Calculated properties

BaYAgTe3 (Cmcm) by PBEsol -> unit cell volume (24 atoms) 743.3 Å³
Al2In2N3As (P3m1) by rev-vdW-DF2 -> unit-cell volume 128.0 Å³, number of atoms in the cell 8
Hf5NiSb3 (P63/mcm) by r2SCAN+rVV10 -> volume of the conventional unit cell 355.1 Å³, number of atoms in the cell 18
ReGa2 (P63/mmc) by r2SCAN -> unit cell volume (Z = 2) 96.08 Å³
Cu2MgPtO4 (Cmmm) by r2SCAN+U -> unit cell volume 184.6 Å³, number of atoms in the cell 16, volume per atom 11.54 Å³
A15 Nb3Ga (Pm-3n) by PBE -> unit cell volume (8 atoms) 138.6 Å³, volume per atom 17.32 Å³
TiCu8 (I4/mmm) by r2SCAN -> unit cell volume 216.7 Å³, number of atoms in the cell 18, volume per atom 12.04 Å³
CNH6F (R3m) by r2SCAN+D3(BJ) -> volume of the conventional unit cell (hexagonal axes, 27 atoms) 216.7 Å³
SiSn (C2/c) by HSE06 -> unit cell volume (16 atoms) 426.5 Å³
ordered TiTa0.5Nb0.5Si4 (C222) by PBEsol -> volume of the conventional unit cell 337.8 Å³, number of atoms in the cell 24
ordered In0.25Ga0.75BO3 (P21/c) by r2SCAN+rVV10 -> volume of the conventional unit cell (40 atoms) 358.8 Å³
Zr2Ti3Si4 (Pnma) by r2SCAN -> volume of the conventional unit cell (36 atoms) 583.9 Å³
In5AlN6 (P3m1) by PBEsol -> conventional cell volume (Z = 1) 175.7 Å³
Ca2GaSn (Amm2) by r2SCAN -> unit cell volume (8 atoms) 226.7 Å³
V2Pd5Pt (I4/mmm) by PBEsol (remark: not the ground state) -> volume of the conventional unit cell 226.9 Å³, number of atoms in the cell 16
TaNbS5 (Imma) by PBE -> unit cell volume 696.8 Å³, number of atoms in the cell 28
TaNb14Sn (P4/mmm) by r2SCAN -> unit cell volume (Z = 1) 292.3 Å³
Zr2TaCu6 (P6/mmm) by r2SCAN -> volume of the conventional unit cell 129.5 Å³, number of atoms in the cell 9, volume per atom 14.39 Å³
CaCd2ZnSe4 (R3m) by MS0 -> volume of the unit cell (hexagonal axes, 24 atoms) 695.6 Å³
VRh (Cmmm) by LDA -> cell volume (8 atoms) 103.1 Å³
CdPbSSe (P3m1) by PET-OMat-S (machine-learned potential) -> cell volume V 388.8 Å³, number of formula units Z 3
HfWO5 (I4mm) by r2SCAN -> cell volume V (Z = 2) 268.4 Å³
brookite titania (Pbca) by PET-OMAD-S (machine-learned potential) -> volume of the conventional unit cell (24 atoms) 255.1 Å³
HfGeSi4N8 (R3m) by PET-OMAD-S (machine-learned potential) -> unit-cell volume (hexagonal axes) 395.9 Å³, number of atoms in the cell 42